Simulation summary

[HSE] AuScS2 (space group R-3m): HSE06 maximum zone-center phonon frequency without the non-analytical term correction = 414 cm^-1, HSE06 Raman efficiency of the most intense line above 50 cm⁻¹ = 1096.7 10⁻⁹ per cm and steradian, HSE06 Raman efficiency summed over all non-longitudinal modes above 50 cm⁻¹ = 1108.5 10⁻⁹ per cm and steradian, fraction of the total integrated Raman intensity in the strongest peak (HSE06) = 99 %, dominant Raman peak frequency from the HSE06 hybrid functional = 205 cm^-1